Simulation summary

compound  theory  remark  result
Pnma Co2Si(001) on P4/nmm PbBrF(001)  r2SCAN+rVV10 with HSE06 band edges  this method failed a lab check: a barrier's change between two metals on one substrate  p-type SBH 2.63 eV
Co2Si-type Ni2Ge (101)/cubic PbSe (111) stack  r2SCAN+rVV10 with HSE06 band edges  this method failed a lab check: a barrier's change between two metals on one substrate  p-type SBH 0.25 eV
crystalline MoN on amorphous HfSiO4 with 4.5 O/nm² between them  r2SCAN with HSE06 band edges  a learned potential made the glass; doubtful  p-type SBH 3.474 eV
GaN/a-La0.6Ta0.4O1.38N0.35 interface  r2SCAN with hybrid band edges  a learned potential made the glass  hole tunneling barrier -0.079 eV
crystalline V on an a-Al2O3 substrate, with 2 interfacial O atoms per nm²  r2SCAN with HSE06 band edges  a learned potential made the glass; doubtful  p-type SBH 4.573 eV
crystalline Hf3TaN4 on an a-ZrO2 substrate, with 4.5 interfacial O atoms per nm²  r2SCAN with HSE06 band edges  a learned potential made the glass; doubtful  p-type SBH 3.914 eV
largely disordered Sc3Ni on an a-HfO2 substrate, with 4.5 interfacial O atoms per nm²  r2SCAN with HSE06 band edges  a learned potential made the glass; doubtful  p-type SBH 4.555 eV
MoOs on amorphous HfO2  r2SCAN with HSE06 band edges  a learned potential made the glass; doubtful  p-type SBH 3.84 eV
4H-SiC/a-Hf0.8Nb0.2O1.8N0.2 interface  r2SCAN with hybrid band edges  a learned potential made the glass  hole tunneling barrier 1.66 eV
crystalline OsRu on amorphous HfO2 with 4.5 O/nm² between them  r2SCAN with HSE06 band edges  a learned potential made the glass; doubtful  p-type SBH 2.718 eV
crystalline W3Ti on an a-HfO2 substrate, with 7 interfacial O atoms per nm²  r2SCAN with HSE06 band edges  a learned potential made the glass; doubtful  p-type SBH 3.689 eV
D03 LaMg3 (100)/monoclinic BiVO4 (010) stack  r2SCAN+rVV10 with HSE06 band edges  this method failed a lab check: a barrier's change between two metals on one substrate  p-type SBH 3.07 eV
tetragonal Hf3Ge2 (100)/orthorhombic CsPbBr3 (010) stack  r2SCAN+rVV10 with HSE06 band edges  this method failed a lab check: a barrier's change between two metals on one substrate  p-type SBH 0.79 eV
Y3Si5/AlGaN2 (0001) stack  r2SCAN with HSE06 band edges  this method failed its lab check  p-type SBH 3.47 eV
Ag3W on an a-Al2O3 substrate  r2SCAN with HSE06 band edges  a learned potential made the glass; doubtful  p-type SBH 4.22 eV
Mn3Zr on amorphous Al2O3  r2SCAN with HSE06 band edges  a learned potential made the glass; doubtful  p-type SBH 4.642 eV